Calculated properties

Ca₃Ge₄ [#176], substitutional gallium impurity at the germanium site, Wyckoff site 6h, x = 0.37, y = 0.06, z = 0.25 by DFT-HSE06 -> transition level above valence band (0/-1) 0.35 eV, transition level below conduction band (0/-1) 0.35 eV
wurtzite BeO [P63mc], S on O's site by r2SCAN with HSE06 band edges (remark: further charges may be stable) -> transition level above valence band (0/-2) 9.10 eV, transition level below conduction band (0/-2) 0.47 eV